monoclinic Cu2CdIn2Se5 (Cm), +0.8% isotropic strain within the (001) plane / GGA-PBEsol / strain energy per atom 0.641 meV/atom / average of the two in-plane principal stresses (tension taken as positive) 0.514 GPa